Sr₄LiSiS₄ (space group Pban) was studied in DFT-r2SCAN, where its unit cell volume equals 2117 Å³ and its number of formula units Z equals 8.
Ga₃AlCoRuSc₃ (space group P-6) was studied in MACE-MPA-0 (machine-learned potential), where its unit cell volume equals 149.4 Å³ and its number of formula units Z equals 1.
Within DFT-PBEsol, Pt₄Co₃Fe₂ (space group C2/m) is found to have a unit cell volume (18 atoms) of 232.2 Å³.
NbN (space group I4₁md) was studied in DFT (LDA), where its unit cell volume (Z = 4) equals 85.60 Å³.
RbPS₃ (space group Immm) was studied in DFT-HSE06, where its unit cell volume (Z = 4) equals 598.4 Å³ and its volume per atom equals 29.92 Å³.
Within DFT (LDA), L21 GaFe₂Ti is found to have a unit cell volume of 185.5 Å³ and a number of formula units Z of 4.
Within DFT (LDA), Sc₂Zr₄C₃ (space group C2/m) is found to have a unit cell volume of 297.1 Å³ and a number of atoms in the cell of 18.
Within MACE-MPA-0 (machine-learned potential), Cr3P (space group I-4) (remark: doubtful) is found to have a unit cell volume (32 atoms) of 359.9 Å³ and a volume per atom of 11.25 Å³.
Within PET-MAD-S 1.6 (machine-learned potential), PtCuScMg (space group P4mm) is found to have a unit cell volume of 66.54 Å³ and a number of formula units Z of 1.
HfSiO₄ (space group P4/mmm) was studied in DFT-PBEsol, where its unit cell volume (Z = 1) equals 55.99 Å³.
Within DFT-PBEsol, Al₄Ni₂NbTi (space group Pmm2) is found to have a unit cell volume (8 atoms) of 113.9 Å³ and a volume per atom of 14.24 Å³.
BaAu2TiTe4 (space group I222) was studied in DFT-r2SCAN, where its unit cell volume equals 543.7 Å³ and its number of atoms in the cell equals 16.